With r2SCAN+rVV10, we obtain for the V2AlC(0001)/Cu2O(111) interface a minimum atom–atom distance between film and substrate of 1.97 Å and an interface dipole Δ of 0.307 eV.